scheelite-type CsReO4; r2SCAN; calculated band gap: 4.88 eV